Calculated properties

1. Cs$_5$P$_2$I$_2$ (Cmce, orthorhombic): r2SCAN+rVV10 unit cell volume 1579 Å³, number of atoms in the cell 36
2. VPt12Sn3 (P4/mmm): DFT-r2SCAN unit cell volume 255.0 Å³, number of atoms in the cell 16
3. HfPtS$_4$ (P$\bar{3}$m1, trigonal): optB88-vdW unit cell volume (Z = 1) 125.1 Å³
4. V6CoNi (Pm-3): DFT-r2SCAN unit cell volume (Z = 1) 98.88 Å³
5. TiWC (R3m): MACE-MPA-0 (machine-learned potential) unit cell volume (hexagonal axes) 113.9 Å³, number of formula units Z 3, volume per atom 12.66 Å³
6. Nb5Ru6In (P2/m): DFT-r2SCAN unit cell volume 190.4 Å³, number of formula units Z 1
7. BaTi$_3$Ga$_5$ (C2/m, monoclinic): DFT-r2SCAN unit cell volume (Z = 16) 2814 Å³, volume per atom 19.54 Å³
8. SrPdNi (Imma, orthorhombic): vdW-DF3-opt1 unit cell volume 216.1 Å³, number of formula units Z 4
9. HfV$_2$Co (R3m, rhombohedral): DFT-r2SCAN unit cell volume (hexagonal axes) 3535 Å³, number of atoms in the cell 240
10. Ti$_{10}$Si$_3$B$_{17}$ (Imma, orthorhombic): DFT-r2SCAN unit cell volume (120 atoms) 1117 Å³
11. TaTiMo (P3m1, trigonal): optB88-vdW unit cell volume (Z = 1) 50.44 Å³
12. W$_5$AuBi (P3m1, trigonal): DFT-r2SCAN unit cell volume 1447 Å³, number of formula units Z 11
13. ZnHgSeTe (P3m1, trigonal): DFT-PBEsol unit cell volume 113.5 Å³, number of formula units Z 1, volume per atom 28.39 Å³
14. ordered Zr$_{0.5}$Ti$_{0.5}$O$_2$ (Cmcm, orthorhombic): DFT-r2SCAN unit cell volume (24 atoms) 330.5 Å³, volume per atom 13.77 Å³
15. BaBF$_5$ (Amm2, orthorhombic): PET-MAD-S 1.6 (machine-learned potential) unit cell volume (Z = 2) 192.6 Å³
16. InSn (C222, orthorhombic): DFT-PBEsol unit cell volume 426.5 Å³, number of formula units Z 8